Computed values

## orthorhombic PbZn₃Se₂Te₂ (Amm2)
PET-MAD-S 1.6 (machine-learned potential) results
ΔH_f: -0.59 eV atom⁻¹

## Hf2CTe (R3m)
r2SCAN results
V/N: 17.5 Å³ per atom

## V3Mo2Pd (P4/mmm)
r2SCAN-L results
remark: doubtful: it includes the strain energy of another functional's geometry
ΔH_f: -0.09 eV atom⁻¹

## (NO2)2Zr4(NO3)(PO4)2(OH)F10 (P1)
G0W0@HSE06 results
min. E_g^dir (G0W0, HSE06 start): 7.74 eV
minimum direct gap minus fundamental gap (G0W0 on HSE06): 0.01 eV

## rhombohedral Ba₂Mg₁₅Zn₂ (R3̄m)
r2SCAN results
Ba 5d projected DOS at the Fermi level (states/eV per Ba atom): 1.30
Zn 3d projected DOS at the Fermi level (states/eV per Zn atom): 0.003

## trigonal BaNbSbO₆ (P3̄1c), N dopant on an O site (N_O)
HSE06 results
ε(-/0) − E_v: 2.10 eV
E_c − ε(-/0): 2.10 eV

## α-Gd₂Mo₃O₁₂
r2SCAN+U+rVV10, with HSE06's ε∞ results
highest phonon frequency at Γ with the non-analytical term correction: 965 1/cm
static birefringence Δn(0): 0.579

## RhPtCu2 (P4/mmm), Ga substituting for Pt, 1 in 8
HSE06 results
DOS near E_F (about ±0.4 eV): 0.784 states/eV per atom

## hexagonal LiBaSb (P6̄m2)
PET-MAD-S 1.6 (machine-learned potential) results
remark: without LO-TO splitting
maximum zone-center phonon frequency (no LO-TO splitting): 332 1/cm

## (021)-oriented orthorhombic Sr₂HfS₄ surface (Pbam)
r2SCAN results
surface energy: 0.52 J/m²

## tetragonal LaMg₈Al₄ (I4/mmm)
r2SCAN results
G-modulus: 36 GPa
elastic modulus (E): 88 GPa

## rhombohedral AlSi₇C₇N (R3m), carriers: electrons
full matrix elements in PBEsol, on HSE06's bands results
mobility of electrons from a full-matrix-element calculation: 2500 cm² V⁻¹ s⁻¹

## hexagonal BaZnGe (P6₃/mmc), keeping the CaZnGe lattice
PET-MAD-S 1.6 (machine-learned potential) results
remark: without LO-TO splitting
maximum zone-center phonon frequency (no LO-TO splitting): 253 1/cm

## monoclinic Na₃Pb₂NbS₆ (C2/m)
r2SCAN results
E above hull: 18 meV atom⁻¹
cohesive energy (E_coh): 3.84 eV atom⁻¹
calculated density: 4.65 g/cm3
formation energy with SOC: -1.046 eV atom⁻¹

## tetragonal MgRuIn₄ (I4/mcm)
r2SCAN results
G-modulus: 15.3 GPa
elastic modulus (E): 42.9 GPa
lateral contraction ratio ν: 0.40
calculated density: 7.46 g/cm3
K: 72.2 GPa
elastic anisotropy (universal index): 2.0

## monoclinic Ca₂Ir₂Si (C2/c), neutral missing Ir atom (V_Ir), iridium-rich environment
r2SCAN results
formation energy of the unrelaxed defect: 2.83 eV
Δμ_tot: 0.0 μ_B

## tetragonal U₂Ni₃CuSi₄ (P4̄m2)
r2SCAN results
density of states at the Fermi level: 0.59 per eV per atom

## rhombohedral CaZrO₃ (R3̄)
r2SCAN results
ΔH_f: -3.58 eV atom⁻¹
measured: CaZrO3 (Pnma): formation enthalpy = -3.6591 eV/atom (298 K)

## Ge2SiS4 (P21/c), interstitial H, in the growth that favours it most
r2SCAN+rVV10 with HSE06 band edges results
defect formation energy of the +1 charge state for E_F at the valence band edge: -0.04 eV
defect formation energy of the 0 charge state for E_F at the valence band edge: 1.96 eV
defect formation energy of the -1 charge state for E_F at the valence band edge: 2.87 eV

## monoclinic BiSn₄Se₇ (Cm)
r2SCAN+rVV10 results
V_zz(Bi): -8.37 ×10²¹ V/m²
Bi-site field-gradient asymmetry parameter: 0.08
Bi quadrupolar coupling magnitude: 85.4 MHz
highest nuclear quadrupole resonance frequency of bismuth: 14.2 MHz

## V₂AlC/Si(110) interface
r2SCAN with HSE06 band edges results
remark: this method failed its lab check
electron injection barrier: 0.36 eV
hole injection barrier: 0.76 eV

## pyrite PtP₂, O dopant on a P site (O_P), optimal growth conditions for forming the defect
r2SCAN with HSE06 band edges results
remark: further charges may be stable
defect formation energy E^f for a mid-gap Fermi level: 1.92 eV

## orthorhombic Mn₂Ru (Cmcm)
r2SCAN results
V/N: 13.8 Å³ per atom

## trigonal RbTlMgBr₆ (P312)
r2SCAN+rVV10 results
effective mass of electrons in the (001) plane: 0.79 mₑ
electron m* (∥ c): 0.99 mₑ